Simulation summary

We ran GW (G₀W₀@r²SCAN) on monoclinic Bi2Ge2O7 (C2/m) and found that its theoretical minimum direct band gap is 3.70 eV, its Z factor at the valence band edge is 0.78, its Z factor at the conduction band edge is 0.83, its theoretical Eg^SOC is 3.33 eV and its theoretical Eg^dir (with SOC) is 3.33 eV.

When C22H34Cu2I2O4S4 (C2/m) is calculated with hybrid DFT (HSE06), the theoretical minimum direct band gap is 3.64 eV, the theoretical Eg^SOC is 3.51 eV and the theoretical Eg^dir (with SOC) is 3.55 eV.